First-principles data

Within r2SCAN, a single barium impurity atom in MnP-type PtSi (remark: it replaces Si; with a chemical potential of -0.44 eV for the replaced atom) is found to have a heat of solution from its element of 2.81 eV. MoCoB in Pnma, no. 62 was studied in r2SCAN, where its percent change of axes for 1 percent of volume (a) equals 0.34, its percent change of axes for 1 percent of volume (b) equals 0.32 and its percent change of axes for 1 percent of volume (c) equals 0.33. Ag₂Ga₂Se₃S in C2, no. 5 was studied in HSE06, where its calculated band gap equals 1.6 eV. Hole transport in ordered MgSe₀.₅S₀.₅ in I-42d, no. 122 was studied in HSE06 with spin–orbit coupling, where its highest power factor over relaxation time (300 K) equals 15 ×10¹⁰ W/(m K² s), its highest power factor over relaxation time (600 K) equals 32 ×10¹⁰ W/(m K² s) and its highest power factor over relaxation time (900 K) equals 43 ×10¹⁰ W/(m K² s). Within LDA, the Zr_Al defect in Ta₄AlC₃ MAX phase (x_Zr = 25%) is found to have a density of states within about 0.4 eV of the Fermi level of 0.355 states/eV per atom. Within r2SCAN, SrRhCuSi₂ in I-4m2, no. 119 is found to have a plasma frequency of 5.01 eV, a rms Fermi velocity of 5.53 ×10⁵ m/s, a resistivity times mean free path of 11.7 ×10⁻¹⁶ Ω m², a lowest plasma frequency of 5.01 eV, a highest plasma frequency of 5.02 eV and a resistivity times mean free path along best axis of 11.0 ×10⁻¹⁶ Ω m². Within HSE06 with spin–orbit coupling, electron transport in CaZnSi in P6₃/mmc, no. 194 is found to have a highest power factor over relaxation time (300 K) of 18 ×10¹⁰ W/(m K² s), a highest power factor over relaxation time (600 K) of 58 ×10¹⁰ W/(m K² s) and a highest power factor over relaxation time (900 K) of 83 ×10¹⁰ W/(m K² s). Within r²SCAN with spin–orbit coupling, NaCuO in I4/mmm, no. 139 (remark: The holes are so heavy that they may hop rather than move in bands, which the calculation assumes) is found to have a undoped conductivity over relaxation time (a, 900 K) of 0.00083 ×10¹⁸ per Ω m s and a undoped conductivity over relaxation time (c, 900 K) of 0.00031 ×10¹⁸ per Ω m s. Within r2SCAN, HfNi5P4 in Immm is found to have a mean interband ε2 from 800 to 2500 nm of 28. La₃Pt₄Ge₆ in P2₁/m, no. 11 was studied in r2SCAN, where its nearest neighbours (Pt–Ge) equals 2.47 Å and its nearest neighbours (La–Ge) equals 3.11 Å. Within r2SCAN, RbCaRu₂O₈ in P-3m1, no. 164 is found to have a site moments (Ru) of 0.58 μB. Pnma Ca2Si(100) on P63mc BeO(11-20) was studied in r²SCAN+rVV10 with HSE06 band edges, where its valence offset (film less substrate) equals 6.60 eV and its conduction offset (film less substrate) equals -2.32 eV.